First-principles data

MgZn3Se4 [No. 215]; vdW-DF3-opt2; hole mass (harmonic mean over directions) 0.266 m_e; shear modulus (Hill average) 23.16 GPa; Young's modulus (Hill average) 61.27 GPa; elastic constant C11 76.49 GPa; elastic constant C12 48.06 GPa
CaZn2SO6 [No. 148]; r2SCAN+D3(BJ) (remark: doubtful); hole mass (harmonic mean over directions) 3.325 m_e
Sr3Ca3HfO8 [C2/m]; r2SCAN (remark: doubtful); hole mass (harmonic mean over directions) 1.212 m_e
MgCd3SeTe3 [No. 6]; PBEsol; hole mass (harmonic mean over directions) 0.196 m_e; shear modulus (Hill average) 13.83 GPa; Young's modulus (Hill average) 37.40 GPa; highest zone-centre vibration of the computed cell 269.2 cm⁻¹; energy of mixing from Cd4SeTe3 and Mg4SeTe3 in the Amm2 structure 1.194 meV/atom; Poisson's ratio (Hill average) 0.352
Tl2PdF3Br [Amm2]; WC; hole mass (harmonic mean over directions) 0.867 m_e
LaSc3O6 [R-3]; r2SCAN; hole mass (harmonic mean over directions) 2.153 m_e
Cs2Te3 [No. 36], [100] axis strained uniaxially by -2%; PBEsol; hole mass (harmonic mean over directions) 0.563 m_e; energy relative to the unstrained cell 1.378 meV/atom; uniaxial stress, positive in tension -0.523 GPa
KBaP [No. 216]; SCAN (remark: doubtful); hole mass (harmonic mean over directions) 1.334 m_e
Mg10N4SeS3 [P1]; r2SCAN; hole mass (harmonic mean over directions) 0.483 m_e; shear modulus (Hill average) 45.36 GPa; Young's modulus (Hill average) 116.3 GPa; Poisson's ratio (Hill average) 0.282; longitudinal speed of sound in a polycrystal 7.189 km/s
Ba4GeBr10 [No. 87]; GAM (remark: doubtful); hole mass (harmonic mean over directions) 1.105 m_e
BaCu2O2 [No. 141], [100] axis strained uniaxially by -1%; r2SCAN; hole mass (harmonic mean over directions) 0.964 m_e; energy relative to the unstrained cell 0.501 meV/atom; uniaxial stress, positive in tension -0.800 GPa
KScSSe [R3m]; TASK; hole mass (harmonic mean over directions) 0.518 m_e
Na2SrSeS [P-3m1], 4 + 4 superlattice; r2SCAN; hole mass (harmonic mean over directions) 0.889 m_e
R-Nb2O5 [C2/m], +1.5% biaxial strain in the (100) plane, other dimensions held; PBEsol; hole mass (harmonic mean over directions) 2.013 m_e; energy relative to the unstrained cell 6.276 meV/atom; mean in-plane stress, positive in tension 4.562 GPa
Cs2LaBiSe4 [No. 10]; r2SCAN+D4; hole mass (harmonic mean over directions) 0.580 m_e
weberite-type La3NbO7 [No. 62], (100)-plane biaxial strain: +2.4%, cell clamped out of plane; r2SCAN+SOC (remark: doubtful); hole mass (harmonic mean over directions) 3.376 m_e